At the PET-MAD-S 1.6 (machine-learned potential) level, Hf4Al2CF (space group P-3m1) shows a conventional cell volume of 132.8 Å³ and a number of atoms in the cell of 8.

At the r2SCAN+rVV10 level, WSi2O7 (space group C2) shows a conventional cell volume of 2030 Å³, a number of formula units Z of 16 and a volume per atom of 12.69 Å³.

At the PBEsol level, Ag6ZnSn2 (space group Immm) shows a conventional cell volume of 336.4 Å³, a number of atoms in the cell of 18 and a volume per atom of 18.69 Å³.

According to PBEsol, PdNi3Ge2Si2 (space group Pm) has a conventional cell volume (Z = 1) of 105.4 Å³.

According to r2SCAN, RuNb2O6 (space group P21212) has a conventional cell volume (Z = 2) of 199.1 Å³.

According to PBE+D3(BJ), zinc-blende BP (space group F-43m) has a conventional cell volume (8 atoms) of 91.45 Å³.

At the PET-OMAD-S (machine-learned potential) level, β-AlGaO3 shows a conventional cell volume (20 atoms) of 201.8 Å³.

According to r2SCAN+rVV10, Bi6ThTcO8(NO3)8 (space group Cm) has a conventional cell volume (Z = 2) of 1234 Å³.

At the SCAN level, intermetallic TiAl (space group P-6m2) shows a conventional cell volume (Z = 1) of 33.07 Å³.

According to HSE06, Ba3MgSi2O8 (space group P-3m1) has a conventional cell volume (Z = 1) of 198.7 Å³.

At the PBE level, zinc-blende AlSb shows a conventional cell volume of 241.4 Å³ and a number of formula units Z of 4.

At the HSE06+D3(BJ) level, Hf2TaSe4Te2 (space group P3m1) shows a conventional cell volume (Z = 1) of 214.6 Å³.